Computed values

trigonal NpMgTlBr₆ [P3̄1c] / r²SCAN+rVV10 / m_e* (DOS): 22 m₀ / effective density of states in the conduction band at room temperature: 2.6e+21 per cm³ / spacing of the two lowest conduction bands in the spin channel of the CBM: 0.00 eV / energy distance to the bottom of the conduction band of opposite spin: 0.84 eV / m_h*: 25 m₀ / effective hole mass for density of states calculations: 14 m₀
monoclinic Ni₃Sr₄C₅ [C2/m] / r²SCAN / resistivity–mean free path product along the worst axis: 191 ×10⁻¹⁶ Ω m²
orthorhombic Au₇BaGe₂ [Cmmm] / r²SCAN / volume-normalized absorption cross section of a small nanosphere in water (400–700 nm): 18 μm²/μm³ / volume-normalized absorption cross section of a small nanosphere in water (700–1350 nm): 7.8 μm²/μm³
rhombohedral Pb₄CmF₁₁ [R3m] / r²SCAN / width of the fully spin-polarized energy window below the VBM: 0.21 eV / spin splitting between the conduction band edges: 0.04 eV
tetragonal PbGeP₂ [I4̄2d] / r²SCAN / formation enthalpy: 0.08 eV/atom
orthorhombic Nb₃GaN₆ [Amm2] / r²SCAN / density ρ: 5.48 g/cm3 / decomposition energy ΔE_d (compound minus competing phases): 213 meV per atom / cohesion energy: 5.86 eV/atom
cubic GaPtNiRu [F4̄3m], fixed RuNiPtAl cell / optB88-vdW+SOC / calculated energy gap: 0.00 eV
rhombohedral LaK₂CsI₆ [R3] / r²SCAN+rVV10 / E above hull: 66 meV per atom / cohesion energy: 3.26 eV/atom / density ρ: 3.65 g/cm3 / ΔH_f (incl. SOC): -1.684 eV/atom
triclinic Cu₅AgBr₁₂ [P1̄] / r²SCAN+U+rVV10 / E above hull: 4 meV per atom / density ρ: 5.01 g/cm3
orthorhombic PdCsCl₃ [Ibam], holes / r²SCAN + spin-orbit coupling (remark: The undoped crystal's own electrons and holes change the coefficient by 10 μV/K or more up to 10¹⁸ per cm³ at 900 K, and the second set's often at heavier doping and lower temperature too. Those values hang on the gap, and on giving electrons and holes the same relaxation time. r2SCAN usually makes a gap too narrow. HSE06 gives these bands a gap of 3.05 eV; The holes are so heavy that they may hop rather than move in bands, which the calculation assumes) / absolute Seebeck coefficient S(T = 600 K) at doping level N = 1e+18 cm⁻³: 775 μV/K / absolute Seebeck coefficient S(T = 600 K) at doping level N = 1e+19 cm⁻³: 577 μV/K / absolute Seebeck coefficient S(T = 600 K) at doping level N = 1e+20 cm⁻³: 379 μV/K / absolute Seebeck coefficient S(T = 600 K) at doping level N = 1e+21 cm⁻³: 184 μV/K
tetragonal Rh₄SrP₂ [P4₂/mnm] / r²SCAN / Rh 4d electron count per atom (filled states): 8.4 / rhodium 4d band centre (filled states only, Fermi level at zero): -2.80 eV / P 3p electron count per atom (filled states): 3.6 / phosphorus 3p band centre (filled states only, Fermi level at zero): -4.81 eV
monoclinic La₆CSe₃S₂ [C2/m] / r²SCAN+rVV10 / density of states at the Fermi energy: 0.40 per eV per atom